formula; space group; method; remark; result
Cs2Cr2O7; P-1; r2SCAN; -; "average QTAIM charge of Cs 0.92 e; average QTAIM charge of Cr 2.17 e; average QTAIM charge of O -0.88 e"
Cd5STe4; #160; r2SCAN; without LO-TO splitting; maximum zone-center phonon frequency (no LO-TO splitting) 267 cm^-1